DFT results

* Cd3Hg2ZnSe6 in P3m1: r²SCAN shear modulus (Hill average) 15.14 GPa, Young's modulus (Hill average) 41.42 GPa, elastic constant C11 71.38 GPa, elastic constant C12 43.36 GPa, elastic constant C13 38.04 GPa
* rhombohedral CoPdGeSi3 in R3m: MACE-MPA-0 (machine-learned potential) shear modulus (Hill average) 40.17 GPa, Young's modulus (Hill average) 110.0 GPa, elastic constant C11 186.2 GPa, elastic constant C12 111.6 GPa, elastic constant C13 118.0 GPa, elastic constant C33 200.8 GPa
* trigonal Ga2Al2N3P in P3m1: SevenNet-l3i5 (machine-learned potential) shear modulus (Hill average) 39.23 GPa, Young's modulus (Hill average) 106.5 GPa, elastic constant C11 176.7 GPa, elastic constant C12 72.86 GPa, elastic constant C13 102.3 GPa, elastic constant C33 242.6 GPa
* cubic MoAu2 in Fd-3m: EAM (force field) (remark: doubtful: the cell is unstable against strain in DFT) shear modulus (Hill average) 70.60 GPa, Young's modulus (Hill average) 193.1 GPa, elastic constant C11 317.7 GPa, elastic constant C12 205.6 GPa, elastic constant C44 82.39 GPa, Poisson's ratio (Hill average) 0.367
* rhombohedral Sc4CoZnGa2 in R-3m: SevenNet-0 (machine-learned potential) shear modulus (Hill average) 19.57 GPa, Young's modulus (Hill average) 54.50 GPa, elastic constant C11 115.8 GPa, elastic constant C12 70.85 GPa, elastic constant C13 65.86 GPa, elastic constant C33 123.7 GPa
* C6H8N3O5Re in P-1: rVV10 shear modulus (Hill average) 6.96 GPa, Young's modulus (Hill average) 18.14 GPa, Poisson's ratio (Hill average) 0.303
* hexagonal Ti4GaSnN2 in P-6m2: MACE-MPA-0 (machine-learned potential) shear modulus (Hill average) 94.83 GPa, Young's modulus (Hill average) 233.2 GPa, elastic constant C11 267.9 GPa, elastic constant C12 76.68 GPa, elastic constant C13 85.61 GPa, elastic constant C33 260.2 GPa
* tetragonal Cu2CrS4 in P-42m: LDA shear modulus (Hill average) 17.62 GPa, Young's modulus (Hill average) 45.78 GPa, elastic constant C11 132.4 GPa, elastic constant C12 19.56 GPa, elastic constant C13 11.34 GPa
* tetragonal AgSc2AsSe2 in I-4m2, at the lattice parameters of AgIn2AsSe2: GGA-PBEsol shear modulus (Hill average) 7.85 GPa, Young's modulus (Hill average) 22.39 GPa, elastic constant C11 67.85 GPa, elastic constant C12 39.57 GPa, elastic constant C13 45.24 GPa
* cubic Laves phase HfNi2: PET-OMat-S (machine-learned potential) shear modulus (Hill average) 69.87 GPa, Young's modulus (Hill average) 184.8 GPa, elastic constant C11 248.3 GPa, elastic constant C12 136.3 GPa, elastic constant C44 80.99 GPa, Poisson's ratio (Hill average) 0.323
* tetragonal RuCu4Ni4 in I4/mmm: MACE-MPA-0 (machine-learned potential) shear modulus (Hill average) 69.92 GPa, Young's modulus (Hill average) 184.2 GPa, elastic constant C11 274.2 GPa, elastic constant C12 88.22 GPa, elastic constant C13 143.4 GPa, elastic constant C33 213.7 GPa
* cubic VGaF3 in Pm-3m: SevenNet-0 (machine-learned potential) (remark: doubtful: the cell is unstable against strain in DFT) shear modulus (Hill average) 13.28 GPa, Young's modulus (Hill average) 37.63 GPa, Poisson's ratio (Hill average) 0.416, longitudinal speed of sound in a polycrystal 4.838 km/s, transverse speed of sound in a polycrystal 1.833 km/s, elastic Debye temperature 251.5 K